Calculated properties

crystal	space group	method	heat of formation [eV atom⁻¹]
AuZn3Ga	P21	r²SCAN	-0.05
SrMg5P4	P-3m1	r²SCAN	-0.96